Task: estimate the r2SCAN with spin–orbit coupling result for free carriers (electrons) in monoclinic CuGaTeS [No. 9].
Answer: S at carrier concentration 1e+18 cm⁻³ and T = 300 K -237 μV/K, S at carrier concentration 1e+19 cm⁻³ and T = 300 K -85 μV/K and S at carrier concentration 1e+20 cm⁻³ and T = 300 K -52 μV/K

Task: estimate the r2SCAN with spin–orbit coupling result for free carriers (electrons) in hexagonal lithium cadmium borate.
Answer: S at carrier concentration 1e+18 cm⁻³ and T = 300 K -402 μV/K, S at carrier concentration 1e+19 cm⁻³ and T = 300 K -212 μV/K and S at carrier concentration 1e+20 cm⁻³ and T = 300 K -68 μV/K

Task: estimate the r2SCAN with spin–orbit coupling result for free holes in monoclinic SnTeSe₄ [No. 12] (remark: The undoped crystal's own electrons and holes change the coefficient by 10 μV/K or more up to 10¹⁸ per cm³ at 300 K, up to 10¹⁹ at 600 K and up to 10²⁰ at 900 K, and the second set's often at heavier doping and lower temperature too. Those values, of which some even have their sign reversed, hang on the gap, and on giving electrons and holes the same relaxation time. r2SCAN usually makes a gap too narrow. HSE06 gives these bands a gap of 0.47 eV).
Answer: S at carrier concentration 1e+18 cm⁻³ and T = 300 K 402 μV/K, S at carrier concentration 1e+19 cm⁻³ and T = 300 K 303 μV/K, S at carrier concentration 1e+20 cm⁻³ and T = 300 K 148 μV/K and S at carrier concentration 1e+21 cm⁻³ and T = 300 K 50 μV/K

Task: estimate the HSE06 with spin–orbit coupling result for free carriers (electrons) in tetragonal Sr₈P₅F [No. 82].
Answer: S at carrier concentration 1e+18 cm⁻³ and T = 300 K -364 μV/K, S at carrier concentration 1e+19 cm⁻³ and T = 300 K -180 μV/K and S at carrier concentration 1e+20 cm⁻³ and T = 300 K -59 μV/K

Task: estimate the HSE06 result for free holes in tetragonal Ba₂TbNbO₆ [No. 87].
Answer: S at carrier concentration 1e+18 cm⁻³ and T = 300 K 776 μV/K, S at carrier concentration 1e+19 cm⁻³ and T = 300 K 578 μV/K, S at carrier concentration 1e+20 cm⁻³ and T = 300 K 380 μV/K and S at carrier concentration 1e+21 cm⁻³ and T = 300 K 184 μV/K

Task: estimate the r2SCAN with spin–orbit coupling result for free carriers (electrons) in orthorhombic Ba(OH)₂·H₂O [No. 26].
Answer: S at carrier concentration 1e+18 cm⁻³ and T = 300 K -408 μV/K, S at carrier concentration 1e+19 cm⁻³ and T = 300 K -217 μV/K and S at carrier concentration 1e+20 cm⁻³ and T = 300 K -71 μV/K

Q: What does r2SCAN with spin–orbit coupling give for free holes in tetragonal zinc antimonate [No. 136]?
A: The S at carrier concentration 1e+18 cm⁻³ and T = 300 K is 738 μV/K, the S at carrier concentration 1e+19 cm⁻³ and T = 300 K is 540 μV/K, the S at carrier concentration 1e+20 cm⁻³ and T = 300 K is 343 μV/K and the S at carrier concentration 1e+21 cm⁻³ and T = 300 K is 152 μV/K.

Task: estimate the HSE06 with spin–orbit coupling result for free carriers (electrons) in rhombohedral Sr₃ZnPtO₆ [No. 167].
Answer: S at carrier concentration 1e+18 cm⁻³ and T = 300 K -642 μV/K, S at carrier concentration 1e+19 cm⁻³ and T = 300 K -449 μV/K, S at carrier concentration 1e+20 cm⁻³ and T = 300 K -287 μV/K and S at carrier concentration 1e+21 cm⁻³ and T = 300 K -179 μV/K

Task: estimate the HSE06 with spin–orbit coupling result for free carriers (electrons) in monoclinic indium(III) bromide [No. 12].
Answer: S at carrier concentration 1e+18 cm⁻³ and T = 300 K -372 μV/K, S at carrier concentration 1e+19 cm⁻³ and T = 300 K -189 μV/K, S at carrier concentration 1e+20 cm⁻³ and T = 300 K -100 μV/K and S at carrier concentration 1e+21 cm⁻³ and T = 300 K -49 μV/K

Task: estimate the r2SCAN with spin–orbit coupling result for free carriers (electrons) in orthorhombic La₃BO₃N₂ [No. 62].
Answer: S at carrier concentration 1e+18 cm⁻³ and T = 300 K -442 μV/K, S at carrier concentration 1e+19 cm⁻³ and T = 300 K -248 μV/K and S at carrier concentration 1e+20 cm⁻³ and T = 300 K -91 μV/K

Q: What does r2SCAN with spin–orbit coupling give for free carriers (electrons) in cubic lead(IV) sulfide [No. 205] (remark: The undoped crystal's own electrons and holes change the coefficient by 10 μV/K or more up to 10¹⁸ per cm³ at 600 K and up to 10¹⁹ at 900 K, and the second set's often at heavier doping and lower temperature too. Those values, of which some even have their sign reversed, hang on the gap, and on giving electrons and holes the same relaxation time. r2SCAN usually makes a gap too narrow. HSE06 gives these bands a gap of 1.00 eV)?
A: The S at carrier concentration 1e+18 cm⁻³ and T = 300 K is -649 μV/K, the S at carrier concentration 1e+19 cm⁻³ and T = 300 K is -454 μV/K, the S at carrier concentration 1e+20 cm⁻³ and T = 300 K is -271 μV/K and the S at carrier concentration 1e+21 cm⁻³ and T = 300 K is -111 μV/K.

Q: What does HSE06 with spin–orbit coupling give for free carriers (electrons) in tetragonal Y₂Ti₂O₅Se₂ [No. 139]?
A: The S at carrier concentration 1e+18 cm⁻³ and T = 300 K is -558 μV/K, the S at carrier concentration 1e+19 cm⁻³ and T = 300 K is -360 μV/K, the S at carrier concentration 1e+20 cm⁻³ and T = 300 K is -169 μV/K and the S at carrier concentration 1e+21 cm⁻³ and T = 300 K is -29 μV/K.